Hf2MoO6 (hafnium molybdenum oxide) [No. 14]; r²SCAN+rVV10; crystallographic density D_x: 8.48 g/cm3; ΔE vs. competing phases: 47 meV per atom; cohesive energy (E_coh): 7.30 eV atom⁻¹; DOS(E_F): 0.07 per eV per atom
cubic In2O3, K_In, crystallographic site 8a located at 0, 0, 0; hybrid DFT (HSE06); transition level ε(1-/2-) measured from the VBM: 1.17 eV; transition level ε(1-/2-) measured down from the CBM: 1.43 eV
4H-Ag [No. 194]; DFT (r2SCAN); intrinsic resistivity at 300 K: 2 μΩ cm; vs experiment: Ag (Fm-3m): resistivity 1.6 μΩ cm (300 K)
Ca2Br3F [Pn-3m]; DFT-PBEsol; electron effective mass m*: 0.61 m₀
Cs2Sb3Te6 [No. 12]; r²SCAN+rVV10; crystallographic density D_x: 5.62 g/cm3; ΔE vs. competing phases: 70 meV per atom; cohesive energy (E_coh): 2.70 eV atom⁻¹; DOS(E_F): 0.42 per eV per atom
ML ZrS3 contacted by NiSi2(111); r²SCAN+rVV10; unrelaxed separation energy per unit area: 0.360 J m-2; out-of-plane spacing between the 2D layer and the electrode: 3.06 Å; WF of the contact: 4.65 eV; shift of the vacuum level caused by the 2D overlayer: 0.115 eV
BiSb3Te6 [No. 8], N_Te, crystallographic site 2a located at 0.77, 0, 0.59; hybrid DFT (HSE06); transition level ε(0/1-) measured from the VBM: 0.00 eV; transition level ε(0/1-) measured down from the CBM: 0.52 eV
Sc2Mn4Co3C3 (scandium manganese cobalt carbide) [No. 15]; DFT (r2SCAN); total magnetic moment per atom: 0.0 μB/atom
LaPS [No. 62]; DFT (r2SCAN); real permittivity ε′ at 633 nm: 10; dielectric loss factor ε″ at 633 nm wavelength: 4.8
BiP3O9 [No. 14]; DFT (r2SCAN); compression modulus: 62 GPa
MgIr2B2 (magnesium iridium boride) [No. 70]; DFT (r2SCAN); unscreened free-electron (Drude) plasma energy: 2.15 eV; minimum Drude plasma frequency over polarization directions: 1.10 eV; lowest plasmon excitation energy: 19.70 eV; percentage of solar radiation absorbed by an opaque slab: 54 %; daylight transmission at 10 nm thickness: 33 %; width of the energy range where the principal components of Re ε differ in sign: 0.45 eV
glassy Si0.86Ta0.14O1.86N0.14; hybrid DFT (HSE06) (remark: a learned potential made the glass); calculated band gap including tail states: 4.325 eV
Y3Sb2S [P-3m1]; DFT-PBEsol; ΔE_f: -1.5 eV atom⁻¹
Y4ZrSb5 (yttrium zirconium antimonide) [No. 87]; r²SCAN+rVV10 (remark: metallic, and in good metals electrons carry most of the heat); Pugh's ratio B/G: 1.65; speed of longitudinal sound waves: 4.60 km/s; transverse speed of sound: 2.66 km/s; v_m: 2.95 km/s; θ_D: 288 K; minimum lattice contribution to the thermal conductivity: 0.59 W/m·K
Zr4GaC2P [No. 187]; DFT (r2SCAN); 11 component of the elastic stiffness tensor in Voigt notation: 291 GPa; 12 component of the elastic stiffness tensor in Voigt notation: 81.5 GPa; 13 component of the elastic stiffness tensor in Voigt notation: 90.3 GPa; 33 component of the elastic stiffness tensor in Voigt notation: 266 GPa; 44 component of the elastic stiffness tensor in Voigt notation: 109 GPa
ZrTiCo2Ir2Zn2 [P-4m2]; DFT (r2SCAN); N(E_F): 0.28 per eV per atom